Compound	Symmetry	Method	Result
Fe2In3	P-3m1	HSEsol	unit cell volume (Z = 1) 95.17 Å³
In2Ga4As3N3	Cm	DFT-PBE	unit cell volume 445.7 Å³; number of formula units Z 2
WPd7	I4/mmm	PET-MAD-S 1.6 (machine-learned potential)	unit cell volume (16 atoms) 238.8 Å³
Ti3Pd2C2	R-3m	DFT (r2SCAN)	unit cell volume (hexagonal axes, Z = 3) 265.7 Å³
Bi4Se3	C2/m	DFT-PBEsol	unit cell volume (14 atoms) 422.8 Å³; volume per atom 30.20 Å³
Mg4BAsSe4	Cm	r2SCAN+rVV10	unit cell volume (20 atoms) 406.8 Å³
GdAs	Fm-3m	HSE06+D3	unit cell volume (8 atoms) 193.6 Å³
Hf2ZrO	Cc	DFT (r2SCAN)	unit cell volume (16 atoms) 278.9 Å³; volume per atom 17.43 Å³
GaAs	-	Tersoff (force field)	unit cell volume (8 atoms) 180.6 Å³
TaPdPt4	C2/m	DFT (r2SCAN)	unit cell volume 185.4 Å³; number of formula units Z 2
Ag2CuAl3	Pm	hybrid DFT (HSE06)	unit cell volume (Z = 1) 95.02 Å³
Au2CdGeS4	Pmn21	DFT (r2SCAN)	unit cell volume (Z = 2) 373.6 Å³; volume per atom 23.35 Å³
AlAs	-	GFN1-xTB (tight binding)	unit cell volume (Z = 4) 173.7 Å³; volume per atom 21.71 Å³
V3Al	P4/mmm	DFT (r2SCAN)	unit cell volume (Z = 1) 55.00 Å³
Ga2SiO5	Pnnm	DFT (r2SCAN)	unit cell volume 372.2 Å³; number of formula units Z 4; volume per atom 11.63 Å³
AgYPd2	P4/mmm	hybrid DFT (HSE06)	unit cell volume (4 atoms) 74.35 Å³; volume per atom 18.59 Å³